{"formula": "strontium hydrogen selenite", "sg": "#2", "xc": "r²SCAN+rVV10", "remark": "without LO-TO splitting", "maximum zone-center phonon frequency (no LO-TO splitting) [cm⁻¹]": 3282}
{"formula": "LuMoO4", "sg": "#2", "xc": "r²SCANh", "remark": "without LO-TO splitting", "maximum zone-center phonon frequency (no LO-TO splitting) [cm⁻¹]": 854}